With r²SCAN, we obtain for nickel arsenide/N-terminated diamond(001) a specific interface energy γi of 3.60 J m-2. With r²SCAN, we obtain for ScIn3/O-terminated diamond(111) a specific interface energy γi of -4.87 J m-2. Calculations on dicopper antimonide/zinc oxide (000-1) with r²SCAN yield a specific interface energy γi of 0.89 J m-2. With r²SCAN, we obtain for tantalum disilicide/silicon(001), with Ga segregation a specific interface energy γi of 1.56 J m-2.